Computed values

compound  space group  system  method  result
double perovskite LiLa2TaO6  -  -  r²SCAN  mean force-constant self-term for Li 40 N/m; mean force-constant self-term for La 185 N/m; mean force-constant self-term for Ta 507 N/m; mean force-constant self-term for O 175 N/m
calcium platinum nitride Ca3PtN  Pnma, No. 62  -  r²SCAN  avg. Im ε_inter for λ from 800 to 2500 nm 8.7
μ-Ta7Fe6  -  -  GGA-PBEsol  cell volume per atom 14.1 Å3/atom
CaCo(SeO4)2  R-3, No. 148  -  r²SCAN+U  mean atomic spin moment of cobalt including its induced spin density 3 Bohr magnetons
yttrium hafnium nitride Y2HfN3  Immm, No. 71  -  r²SCAN, harmonic  ω_max (r2SCAN) 580 cm^-1; softest cell-doubling zone-boundary phonon in r2SCAN (imaginary frequencies given as negative) 82 cm^-1; r2SCAN upper-to-lower edge frequency ratio of the lowest phonon band gap (1 if no gap) 1.057
chromium oxide Cr3O8  C2/m, No. 12  -  r²SCAN+U+rVV10  elastic constant C11 55.9 GPa; elastic constant C12 42.5 GPa; elastic constant C13 21.1 GPa; elastic constant C22 207 GPa; elastic constant C23 8.7 GPa; elastic constant C33 28.8 GPa
rubidium palladium fluoride RbPdF5  Imma, No. 74  -  r²SCAN  effective mass of holes in the b direction 3.2 m0; hole effective mass along [001] 3.2 m0
Sc2GeTe4  C2/m, No. 12  temperature: 300, carriers: electrons, doping: 19  r²SCAN's bands with HSE06's correction to the gap (with spin-orbit coupling)  calculated band gap with SOC 0.68 eV